Calculated properties

Task: estimate the DFT-PBEsol result for cubic WMo₃ in No. 225.
Answer: volume of the conventional unit cell 246.9 Å³, number of formula units Z 4 and volume per atom 15.43 Å³

Task: estimate the r²SCAN+rVV10 result for Ba2AuAs3 in Fmmm.
Answer: volume of the conventional unit cell 1345 Å³, number of formula units Z 8 and volume per atom 28.02 Å³